Computed values

PBEsol predicts that tetragonal Mn2AuGe (P4/mmm) has a unit cell volume (4 atoms) of 55.39 Å³.

r²SCAN+D3(BJ)-ATM+SOC predicts that tetragonal LaCu2Au (P4/mmm) has a unit cell volume of 79.48 Å³ and a number of atoms in the cell of 4.

r²SCAN+rVV10 predicts that rhombohedral CaEuO2 (R-3m) has a volume of the unit cell (hexagonal axes) of 177.6 Å³ and a number of formula units Z of 3.

PBEsol predicts that monoclinic Rb4HClBr2 (P2/m) has a conventional cell volume (Z = 1) of 286.0 Å³ and a volume per atom of 35.76 Å³.

PBE gives trigonal RbAu3Se2 (P-3m1) a volume of the conventional unit cell (6 atoms) of 192.7 Å³ and a volume per atom of 32.12 Å³.

PBEsol predicts that orthorhombic Al3N2As (Cmc2_1) has a cell volume V (Z = 4) of 322.6 Å³ and a volume per atom of 13.44 Å³.

r2SCAN gives CuCdO2 (I41/amd) a cell volume V of 376.6 Å³ and a number of atoms in the cell of 32.

rev-vdW-DF2 gives rhombohedral BaHfAs2 (R-3m) a cell volume V (hexagonal axes, 12 atoms) of 322.3 Å³.